{"compound": "Ba(OH)2·H2O", "space_group": "Imm2", "method": "r²SCAN+rVV10", "enthalpy of formation [eV/atom]": -1.6, "observed": "Ba(OH)2(H2O) (phase not stated): formation enthalpy = -298.4 kcal/mol, or -1.617 eV/atom (298 K)"}
{"compound": "MnSn₄Te₅", "space_group": "Pmn2₁, orthorhombic", "method": "r2SCAN", "enthalpy of formation [eV/atom]": -0.3}
{"compound": "Sc₃Sb₂AsSe₃Te₆", "system": "2D sheet", "method": "PW91", "remark": "doubtful: it includes the strain energy of another functional's geometry", "enthalpy of formation [eV/atom]": -0.7}
{"compound": "Zr₈Rh₉Sb₉", "space_group": "I-4m2, tetragonal", "method": "r2SCAN", "enthalpy of formation [eV/atom]": -1.0}
{"compound": "LaPb₃", "space_group": "Pm-3m, cubic", "method": "PBEsol", "enthalpy of formation [eV/atom]": -0.5, "observed": "formation enthalpy = -49.18 kcal/mol (AuCu3 type, 298 K, DTA)"}
{"compound": "Li₂Mg₂In", "space_group": "R3m, rhombohedral", "system": "no spin", "method": "r2SCAN", "enthalpy of formation [eV/atom]": -0.2}
{"compound": "RbAgAu2Te2", "space_group": "C2/m", "method": "r²SCAN+rVV10", "enthalpy of formation [eV/atom]": -0.4}
{"compound": "TlBiCl₂F₂", "space_group": "R-3m, rhombohedral", "method": "r2SCAN", "enthalpy of formation [eV/atom]": -1.8}